Computed values

HgIBr [Cm] by r²SCAN+D4 -> D_calc 6.03 g/cm3, energy relative to competing phases 10 meV/atom
PbSnS2 [P21/m], free-standing 2D crystal, thickness 1 layer by rev-vdW-DF2 -> energy of cleavage 0.48 J m-2
Tc3CoSi2 [P4/mmm] by GGA-PBE -> volume 12.8 A^3/atom
Na2YO(PO4) [P4/nmm] by r²SCAN -> D_calc 3.53 g/cm3, energy relative to competing phases 56 meV/atom, cohesion energy 5.45 eV/atom
Ba2MnTcO6 [Fm-3m] by r²SCAN+U -> heat of formation -2.50 eV/atom
Si–28% Ge alloy with gallium doping of 10^19.91 cm⁻³, grown at 760 °C under a hydrogen partial pressure of 10^−1 bar and post-annealed at 300 °C by r²SCAN -> log₁₀ of the hole density in cm⁻³ 19.91, E_A − E_V 0.0310 eV, log₁₀ of the solute saturation concentration in cm⁻³ 20.28, dopant chemical potential relative to saturation -0.165 eV
InScN2 [P-4m2], on the lattice of InGaN2 by MS2 -> average electron effective mass 0.28 m_e
NaLi2Cu2P2 [P63mc] by r²SCAN -> theoretical bandgap energy 0.00 eV